First-principles data

| Crystal | Space group | System | Method | Result |
|---|---|---|---|---|
| FeCoB | Ima2 | - | PBEsol+DMFT | γ 37.89 mJ/(mol K²) |
| hexagonal ScRuGa | P-62m | - | r2SCAN | E above hull 0.0 meV/atom; atomization energy per atom 5.05 eV per atom; density of states at the Fermi level 0.49 per eV per atom; bare linear specific-heat coefficient γb 3.51 mJ/(mol K²); crystal density 7.37 g cm⁻³ |
| tetragonal La5YMg4 | P4/mmm | - | r2SCAN | E above hull 18 meV/atom; atomization energy per atom 3.15 eV per atom; density of states at the Fermi level 0.87 per eV per atom; bare linear specific-heat coefficient γb 20.4 mJ/(mol K²); crystal density 4.49 g cm⁻³ |
| NiRu3Al4 | Pmmm | - | r2SCAN | E above hull 6 meV/atom; atomization energy per atom 5.50 eV per atom; density of states at the Fermi level 0.49 per eV per atom; bare linear specific-heat coefficient γb 9.20 mJ/(mol K²); crystal density 7.55 g cm⁻³ |
| orthorhombic perovskite calcium manganite (CaMnO3) | - | - | harmonic phonons (r2SCAN+U, with PBEsol+U's Born charges) | ratio of upper to lower edge of the lowest phonon band gap (r2SCAN+U, 1 if no gap) 1.14; zero-point energy (r2SCAN+U) 68.3 meV/atom; vibrational entropy at 298 K (r2SCAN+U) 84.0 J/(mol K); r2SCAN+U harmonic constant-volume heat capacity at 298 K 95.0 J/(mol K) |
| orthorhombic W3VCN | Imm2 | +3% biaxial strain in the (010) plane | PBEsol+DMFT | γ 6.348 mJ/(mol K²) |
| rhombohedral Hf2Mn3Ge | R-3m | - | r2SCAN | E above hull 91 meV/atom; atomization energy per atom 4.70 eV per atom; density of states at the Fermi level 0.72 per eV per atom; bare linear specific-heat coefficient γb 10.14 mJ/(mol K²); crystal density 10.45 g cm⁻³; SOC-corrected formation energy -0.324 eV per atom |
| monoclinic Ag2Mg2AsO6 | C2/m | - | r2SCAN | E above hull 88 meV/atom; atomization energy per atom 4.20 eV per atom; density of states at the Fermi level 0.23 per eV per atom; bare linear specific-heat coefficient γb 6.1 mJ/(mol K²); crystal density 5.41 g cm⁻³ |